{"formula": "Cd3ZnSe4", "sg": "P-43m", "case": "(100) surface, ending in half a plane of Cd over 2 Se, from the bulk band edges", "xc": "HSE", "CBM depth below vacuum [eV]": 4.21}
{"formula": "Cs2RbBiF6", "sg": "Fm-3m", "case": "(100) surface, ending in half a plane of Cs over F, from the bulk band edges", "xc": "r²SCAN", "CBM depth below vacuum [eV]": -0.29}
{"formula": "(110)-oriented As2 La4 O3 S6 surface", "sg": "Iba2", "case": "terminated by S over As, S and La, from the bulk band edges", "xc": "r²SCAN", "CBM depth below vacuum [eV]": 4.27}
{"formula": "(001)-oriented Mn1 Se4 Zn3 surface", "sg": "I-42m", "case": "terminated by a half-occupied layer of Zn over 2 Se, from the bulk band edges", "xc": "HSE", "CBM depth below vacuum [eV]": 3.51}
{"formula": "(10-1)-oriented Ca2 Cr1 Nb1 O6 surface", "sg": "P21/c", "case": "terminated by 2 O over O, from the bulk band edges", "xc": "r²SCAN+U", "CBM depth below vacuum [eV]": 2.99}
{"formula": "(010)-oriented Ga6 P5 Sb1 surface", "sg": "Cm", "case": "5.9 Å thick layer", "xc": "r²SCAN", "CBM depth below vacuum [eV]": 4.83}
{"formula": "(001)-oriented Mo2 O8 Zr1 surface", "sg": "C2/c", "case": "terminated by O over O and O, from the bulk band edges", "xc": "HSE", "CBM depth below vacuum [eV]": 4.81}
{"formula": "(11-20)-oriented Cu2 Se2 Sr1 surface", "sg": "P-3m1", "case": "4.1 Å thick layer", "xc": "r²SCAN+D3(BJ)", "CBM depth below vacuum [eV]": 2.29}
{"formula": "CaAl12Si4O27", "sg": "P-3", "case": "(11-22) surface, ending in O (out of 3 O) over half a plane of O, 2 O (out of 3 O) and O, from the bulk band edges", "xc": "HSE", "CBM depth below vacuum [eV]": 1.43}
{"formula": "(001)-oriented Ba1 O7 S2 surface", "sg": "P-1", "case": "terminated by a half-occupied layer of Ba over 3 O, from the bulk band edges", "xc": "HSE", "CBM depth below vacuum [eV]": 0.45}
{"formula": "(001)-oriented α-Ba2ZrF8 surface", "case": "terminated by 2 F over F, from the bulk band edges", "xc": "HSE", "CBM depth below vacuum [eV]": 1.64}
{"formula": "(001)-oriented Ce1 Nb1 O4 surface", "sg": "I41/a", "case": "5.6 Å thick layer", "xc": "r²SCAN", "CBM depth below vacuum [eV]": 3.35}
{"formula": "(110)-oriented Ca1 F2 surface", "sg": "Fm-3m", "case": "terminated by Ca1 F2 over Ca1 F2, from the bulk band edges", "xc": "HSE", "CBM depth below vacuum [eV]": -0.78}
{"formula": "(001)-oriented Br1 I1 Pb1 surface", "sg": "Pnma", "case": "10.6 Å thick layer", "xc": "r²SCAN", "CBM depth below vacuum [eV]": 4.07}
{"formula": "Sn1 Te1", "sg": "Pnma", "case": "2D sheet, layer number N = 1", "xc": "r²SCAN+rVV10", "CBM depth below vacuum [eV]": 3.28, "expt.": "Sn1 Te1 (cubic, Fm-3m): surface electron affinity 4.5 eV (298 K)"}
{"formula": "(001)-oriented Cd4 Mg1 Te5 surface", "sg": "I-4m2", "case": "terminated by a half-occupied layer of Cd over Te, Cd, Te and Mg, from the bulk band edges", "xc": "r²SCAN+rVV10", "CBM depth below vacuum [eV]": 3.93}
{"formula": "(001)-oriented Al3 N1 O3 surface", "sg": "Pnma", "case": "terminated by a half-occupied layer of Al2O4 over Al, from the bulk band edges", "xc": "r²SCAN", "CBM depth below vacuum [eV]": 3.16}
{"formula": "(100)-oriented Mn1 Sn4 Te5 surface", "sg": "I4", "case": "terminated by SnTe over MnTe, from the bulk band edges", "xc": "r²SCAN+rVV10", "CBM depth below vacuum [eV]": 4.04}
{"formula": "(100)-oriented B1 Na1 O4 Ti1 surface", "sg": "I-4", "case": "12.3 Å thick layer", "xc": "BLYP", "CBM depth below vacuum [eV]": 3.79}
{"formula": "(100)-oriented Fe1 Mo1 O6 Sr2 surface", "sg": "I4/m", "case": "5.5 Å thick layer", "xc": "HSE", "CBM depth below vacuum [eV]": 2.55}
{"formula": "(001)-oriented Cd1 Mg2 Te5 Zn2 surface", "sg": "I-4m2", "case": "terminated by a half-occupied layer of Zn over Te and Mg, from the bulk band edges", "xc": "HSE", "CBM depth below vacuum [eV]": 3.45}
{"formula": "YCuOSe", "sg": "P4/nmm", "case": "(101) surface, ending in Y over CuO, from the bulk band edges", "xc": "HSE", "CBM depth below vacuum [eV]": 1.26}
{"formula": "(001)-oriented Ca6 Mo1 O8 surface", "sg": "I4/mmm", "case": "terminated by Ca2MoO4 over O, from the bulk band edges", "xc": "HSE", "CBM depth below vacuum [eV]": 1.29}
{"formula": "(10-14)-oriented Nd1 Te2 Tl1 surface", "sg": "R-3m", "case": "terminated by Te over TlNd, from the bulk band edges", "xc": "HSE", "remark": "4f levels left out", "CBM depth below vacuum [eV]": 3.23}